* CaB₂SnO₆ in R3̄, rhombohedral: PBE0@PBE calculated electronic band gap 6.59 eV
* CoCl2, sheet, +4% uniaxial strain along a shortest lattice vector: PBE (remark: doubtful) calculated electronic band gap 0.41 eV
* sphalerite zinc monoselenide, -1% equibiaxial strain in (001): PBE0@PBE calculated electronic band gap 3.14 eV; vs lab value: unstrained ZnSe (cubic, F-43m): band gap 2.67 eV (300 K)
* Y3Th2CoC2 in Pmmm: r2SCAN calculated electronic band gap 0.00 eV
* alpha-thallium(I) tellurite: HSE06 calculated electronic band gap 2.48 eV
* cubic perovskite cesium strontium chloride: r2SCAN calculated electronic band gap 5.75 eV
* tetragonal LiYO2 in I41/amd: HSE06 calculated electronic band gap 6.05 eV
* MgZnO₂ in P4/mmm, tetragonal, shear strain of +4.5% between the [001] and [100] directions: GW (G0W0@PBE) calculated electronic band gap 3.13 eV; vs lab value: Mg0.5Zn0.5O (alloy): band gap 4.5 eV (film, metastable solid solution)
* K₂BeTiO₄ in P2₁, monoclinic: GW (G0W0@r2SCAN) calculated electronic band gap 7.39 eV
* Ni₆AlSi in P4/mmm, tetragonal: r2SCAN calculated electronic band gap 0.00 eV
* KLi₂SbS₄ in I4̄2m, tetragonal: r2SCAN calculated electronic band gap 2.57 eV
* Ba₂LaCu₂TaO₈ in P4/mmm, tetragonal: r2SCAN calculated electronic band gap 0.47 eV